Simulation summary

With r²SCAN, we obtain for a-(B₂O₃)₀.₃₅₁(SiO₂)₀.₆₄₉ (remark: a learned potential made the glass) a dielectric constant κ (static) of 3.669.
Calculations on a-In₂O₃–SnO₂ (86.9 mol% In₂O₃, 13.1 mol% SnO₂) with r²SCAN (remark: a learned potential made the glass) yield a dielectric constant κ (static) of 15.915.
With r²SCAN, we obtain for a-(SiO₂)₀.₇₀₁(Al₂O₃)₀.₁₈₈(B₂O₃)₀.₁₁ (remark: a learned potential made the glass) a dielectric constant κ (static) of 4.750.
Calculations on a-Si₈₇N₁₃ (at.%, mass density 2.263 g cm⁻³) with r²SCAN (remark: a learned potential made the glass) yield a dielectric constant κ (static) of 15.086.
Calculations on amorphous B34Al33Si33 oxide with r²SCAN (remark: a learned potential made the glass) yield a dielectric constant κ (static) of 4.907.
With r²SCAN, we obtain for a-(SiO₂)₀.₈₄₄(B₂O₃)₀.₁₅₆ (remark: a learned potential made the glass) a dielectric constant κ (static) of 3.624.
With r²SCAN, we obtain for a-(SiO₂)₀.₇₆₇(B₂O₃)₀.₁₂₂(La₂O₃)₀.₀₄₁(ZnO)₀.₀₇ (remark: a learned potential made the glass) a dielectric constant κ (static) of 5.02.
With r²SCAN, we obtain for a-(HfO₂)₀.₆₇(ZrO₂)₀.₂(SiO₂)₀.₁₃ (remark: a learned potential made the glass) a dielectric constant κ (static) of 17.079.
Calculations on a-(In₂O₃)₀.₄₁₄(Ga₂O₃)₀.₃₁(SnO₂)₀.₂₇₆ with r²SCAN (remark: a learned potential made the glass) yield a dielectric constant κ (static) of 14.077.